DFT results

We ran SCAN on BiSbSe₄ (space group Cmcm, #63) and found that its calculated band gap is 0.49 eV.

We ran DFT-PBE on Np₂O₂Sn (space group I4/mmm, #139) and found that its maximum local moment m_max is 2.99 Bohr magnetons, its saturation magnetic polarisation Js is 0.85 T, its unsigned degree of spin polarisation at EF is 90 % and its energy by which FM order is favored over the best competing order is 2 meV per magnetic atom.

We ran PET-OMat-S (machine-learned potential) on AsPTa₂ (space group Imm2, #44) and found that its formation energy from the elements is -0.72 eV per atom.

We ran DFT-r2SCAN on RuAsPo (space group P21/c) and found that its mass per unit volume is 10.04 g/cc, its signed distance to the hull of all other phases (positive above) is -53 meV per atom and its cohesion energy is 4.09 eV per atom.

We ran AM05 on AlCuPt₂ (space group I4̄m2, #119) and found that its DOS near EF (about ±0.2 eV) is 0.373 states/eV per atom.

We ran PBEsol+DMFT at 600 K with U = 1 eV, J = 0.1 eV and no U on the anions on AsCuF₇ (space group Imma, #74) (u: 1.0, j: 0.1, double counting: following, kelvin: 600) and found that its relative DMFT spectral weight of the magnetic ions at the poorer gap edge (taken as 0 for no gap or a gap set by a wide band) is 0.0 %.

We ran DFT-r2SCAN on BH₄I₃Sr₂ (space group Pm, #6) and found that its volume is 26.5 Å^3/atom.

We ran isotropic Eliashberg theory in PBEsol on LiPtTe (space group F4̄3m, #216) and found that its superconducting critical temperature Tc from the isotropic Eliashberg equations is 1.7 K.

We ran DFT-PBEsol on Hg4Zn2Se3Te3 (space group Pm) (+1% biaxial strain in the (100) plane) and found that its E_strain is 1.188 meV per atom and its average in-plane stress (tensile positive) is 0.676 GPa.

When lutetium trifluoride (space group P3̄m1, #164) (at 8 GPa) is calculated with GW (G0W0@PBE) (remark: doubtful), the calculated direct band gap is 7.405 eV.

We ran HSE06+D3 on lutetium(III) chloride (space group R3̄, #148) and found that its calculated band gap is 6.25 eV.

We ran DFT-r2SCAN on cesium platinide (space group P6₃/mmc, #194) and found that its formation energy from the elements is -0.08 eV per atom.